Q: What does r2SCAN+rVV10 give for ThHSe (P4/nmm)?
A: The crystallographic density D<sub>x</sub> is 9.56 g/cc, the energy relative to competing phases is 61 meV per atom, the energy of cohesion is 5.13 eV per atom and the electronic DOS g(E<sub>F</sub>) is 0.49 per eV per atom.

Task: estimate the r²SCAN result for LiCaBe2Si2 (P-3m1).
Answer: crystallographic density D<sub>x</sub> 2.18 g/cc, energy relative to competing phases 90 meV per atom, energy of cohesion 3.65 eV per atom and electronic DOS g(E<sub>F</sub>) 0.34 per eV per atom

Q: What does r²SCAN give for Ba<sub>2</sub>AuP (R-3m)?
A: The crystallographic density D<sub>x</sub> is 5.67 g/cc, the energy relative to competing phases is 51 meV per atom and the energy of cohesion is 3.77 eV per atom.

Task: estimate the r²SCAN result for ZnNiS2 (Pc).
Answer: crystallographic density D<sub>x</sub> 4.22 g/cc, energy of cohesion 3.64 eV per atom and electronic DOS g(E<sub>F</sub>) 0.08 per eV per atom

Task: estimate the r²SCAN result for ScRhGa (Pnma).
Answer: crystallographic density D<sub>x</sub> 7.19 g/cc, energy relative to competing phases 19 meV per atom, energy of cohesion 5.03 eV per atom and electronic DOS g(E<sub>F</sub>) 0.53 per eV per atom

Task: estimate the r²SCAN result for η2-CuAl (C2/m).
Answer: crystallographic density D<sub>x</sub> 5.28 g/cc, energy of cohesion 3.94 eV per atom and electronic DOS g(E<sub>F</sub>) 0.185 per eV per atom
As measured, it has a density of 5.31 g/cm³ (η).

Q: What does r²SCAN give for LaPtSn (P-62m)?
A: The crystallographic density D<sub>x</sub> is 10.48 g/cc, the energy relative to competing phases is -69 meV per atom, the energy of cohesion is 5.45 eV per atom and the electronic DOS g(E<sub>F</sub>) is 0.27 per eV per atom.

Task: estimate the r²SCAN result for Cr2O3 (R-3c).
Answer: crystallographic density D<sub>x</sub> 5.24 g/cc and energy of cohesion 5.53 eV per atom
In the lab, it shows a density of 5.21 g/cm³ (corundum) and a cohesive energy of 5.56 eV per atom.

Q: What does r²SCAN give for LuNi<sub>4</sub>In (F-43m)?
A: The crystallographic density D<sub>x</sub> is 10.51 g/cc, the energy of cohesion is 4.61 eV per atom and the electronic DOS g(E<sub>F</sub>) is 0.77 per eV per atom.

Task: estimate the r²SCAN result for Na<sub>2</sub>CdS<sub>2</sub> (Ibam).
Answer: crystallographic density D<sub>x</sub> 3.13 g/cc, energy relative to competing phases 43 meV per atom and energy of cohesion 2.90 eV per atom

Task: estimate the r2SCAN+rVV10 result for Cd<sub>3</sub>GaSb<sub>3</sub> (P2<sub>1</sub>/c).
Answer: crystallographic density D<sub>x</sub> 6.21 g/cc, energy relative to competing phases 55 meV per atom and energy of cohesion 2.25 eV per atom

Task: estimate the r2SCAN+rVV10 result for CsCl-type osmium monosilicide.
Answer: crystallographic density D<sub>x</sub> 14.41 g/cc, energy relative to competing phases 17 meV per atom, energy of cohesion 7.06 eV per atom and electronic DOS g(E<sub>F</sub>) 0.13 per eV per atom
As measured, it has a density of 13.98 g/cm³ (CsCl type).

Q: What does r2SCAN+rVV10 give for NdSbTe (P4/nmm)?
A: The crystallographic density D<sub>x</sub> is 7.34 g/cc, the energy relative to competing phases is -112 meV per atom and the electronic DOS g(E<sub>F</sub>) is 0.18 per eV per atom.

Task: estimate the r²SCAN result for calcium nitride fluoride (I4<sub>1</sub>/amd).
Answer: crystallographic density D<sub>x</sub> 3.07 g/cc, energy relative to competing phases -71 meV per atom and energy of cohesion 4.72 eV per atom

Task: estimate the r2SCAN+rVV10 result for TlS (P-62m).
Answer: crystallographic density D<sub>x</sub> 6.81 g/cc, energy relative to competing phases 58 meV per atom and energy of cohesion 2.99 eV per atom
When TlS (tetragonal, I4/mcm) is measured, the density is 7.61 g/cm³.

Task: estimate the r²SCAN result for YFe<sub>2</sub>Be<sub>2</sub> (I4/mmm).
Answer: crystallographic density D<sub>x</sub> 5.26 g/cc, energy relative to competing phases 138 meV per atom, energy of cohesion 4.22 eV per atom and electronic DOS g(E<sub>F</sub>) 0.55 per eV per atom